DFT results

AlGaCu2Ca (Imm2) | r2SCAN meta-GGA | calcium 3d density of states at the Fermi energy per eV per calcium atom: 0.46 | copper 3d density of states at the Fermi energy per eV per copper atom: 0.11 | gallium 4s density of states at the Fermi energy per eV per gallium atom: 0.042 | gallium 4p density of states at the Fermi energy per eV per gallium atom: 0.58 | aluminum 3p density of states at the Fermi energy per eV per aluminum atom: 0.45
Co2CaP2 (I4/mmm) | r2SCAN meta-GGA | calcium 3d density of states at the Fermi energy per eV per calcium atom: 0.27 | cobalt 3d density of states at the Fermi energy per eV per cobalt atom: 0.60 | phosphorus 3p density of states at the Fermi energy per eV per phosphorus atom: 0.23
Ga2ZnAg4 (Immm) | r2SCAN meta-GGA | silver 4d density of states at the Fermi energy per eV per silver atom: 0.041 | zinc 3d density of states at the Fermi energy per eV per zinc atom: 0.004 | gallium 4s density of states at the Fermi energy per eV per gallium atom: 0.098 | gallium 4p density of states at the Fermi energy per eV per gallium atom: 0.30
Ni2Nb3 (I4/mmm) | r2SCAN meta-GGA | niobium 4d density of states at the Fermi energy per eV per niobium atom: 0.86 | nickel 3d density of states at the Fermi energy per eV per nickel atom: 0.52
Np2MnNa3Te6 (C2/m) | r2SCAN+rVV10 | manganese 3d density of states at the Fermi energy per eV per manganese atom: 0.074 | neptunium 6d density of states at the Fermi energy per eV per neptunium atom: 0.058 | neptunium 5f density of states at the Fermi energy per eV per neptunium atom: 0.59 | tellurium 5s density of states at the Fermi energy per eV per tellurium atom: 0.003 | tellurium 5p density of states at the Fermi energy per eV per tellurium atom: 0.22
CaAg8Bi3 (P3m1) | r2SCAN meta-GGA | calcium 3d density of states at the Fermi energy per eV per calcium atom: 0.30 | silver 4d density of states at the Fermi energy per eV per silver atom: 0.031 | bismuth 6s density of states at the Fermi energy per eV per bismuth atom: 0.023 | bismuth 6p density of states at the Fermi energy per eV per bismuth atom: 0.47
SnSb3Se6 (P2_1/m) | r2SCAN+rVV10 | tin 5s density of states at the Fermi energy per eV per tin atom: 0.27 | tin 5p density of states at the Fermi energy per eV per tin atom: 0.11 | antimony 5s density of states at the Fermi energy per eV per antimony atom: 0.13 | antimony 5p density of states at the Fermi energy per eV per antimony atom: 0.042 | selenium 4p density of states at the Fermi energy per eV per selenium atom: 0.36
Ga9Co2Sr (P6/mmm) | r2SCAN meta-GGA | strontium 4d density of states at the Fermi energy per eV per strontium atom: 0.13 | cobalt 3d density of states at the Fermi energy per eV per cobalt atom: 0.21 | gallium 4s density of states at the Fermi energy per eV per gallium atom: 0.016 | gallium 4p density of states at the Fermi energy per eV per gallium atom: 0.093
Zn2AgIr (P4/mmm) | r2SCAN meta-GGA | iridium 5d density of states at the Fermi energy per eV per iridium atom: 0.38 | silver 4d density of states at the Fermi energy per eV per silver atom: 0.035 | zinc 3d density of states at the Fermi energy per eV per zinc atom: 0.013
Cr4InAgTe8 (F-43m) | r2SCAN+rVV10 | silver 4d density of states at the Fermi energy per eV per silver atom: 0.012 | indium 5s density of states at the Fermi energy per eV per indium atom: 0.011 | indium 5p density of states at the Fermi energy per eV per indium atom: 0.008 | chromium 3d density of states at the Fermi energy per eV per chromium atom: 0.011 | tellurium 5s density of states at the Fermi energy per eV per tellurium atom: 0.001 | tellurium 5p density of states at the Fermi energy per eV per tellurium atom: 0.045
Zn8Pd3 (C2/m) | r2SCAN meta-GGA | palladium 4d density of states at the Fermi energy per eV per palladium atom: 0.13 | zinc 3d density of states at the Fermi energy per eV per zinc atom: 0.006
GaV3N (Cmcm) | r2SCAN meta-GGA | vanadium 3d density of states at the Fermi energy per eV per vanadium atom: 0.75 | gallium 4s density of states at the Fermi energy per eV per gallium atom: 0.010 | gallium 4p density of states at the Fermi energy per eV per gallium atom: 0.096 | nitrogen 2p density of states at the Fermi energy per eV per nitrogen atom: 0.048
ZnIrZr6 (R-3) | r2SCAN meta-GGA | zirconium 4d density of states at the Fermi energy per eV per zirconium atom: 1.16 | iridium 5d density of states at the Fermi energy per eV per iridium atom: 0.38 | zinc 3d density of states at the Fermi energy per eV per zinc atom: 0.027
AuPdBa2 (P4/mmm) | r2SCAN meta-GGA | barium 5d density of states at the Fermi energy per eV per barium atom: 0.64 | palladium 4d density of states at the Fermi energy per eV per palladium atom: 0.072 | gold 5d density of states at the Fermi energy per eV per gold atom: 0.036
PuTh3Ba4N8 (R-3m) | r2SCAN meta-GGA | barium 5d density of states at the Fermi energy per eV per barium atom: 0.013 | thorium 6d density of states at the Fermi energy per eV per thorium atom: 0.005 | thorium 5f density of states at the Fermi energy per eV per thorium atom: 0.002 | plutonium 6d density of states at the Fermi energy per eV per plutonium atom: 0.004 | plutonium 5f density of states at the Fermi energy per eV per plutonium atom: 0.025 | nitrogen 2p density of states at the Fermi energy per eV per nitrogen atom: 0.007
PdCuZn (I4mm) | r2SCAN meta-GGA | palladium 4d density of states at the Fermi energy per eV per palladium atom: 0.31 | copper 3d density of states at the Fermi energy per eV per copper atom: 0.090 | zinc 3d density of states at the Fermi energy per eV per zinc atom: 0.008